Calculated properties

DFT (r2SCAN) gives rhombohedral Cu4Zn3 in No. 148 a product of resistivity and electron mean free path along the least favourable axis of 7.85 ×10⁻¹⁶ Ω m².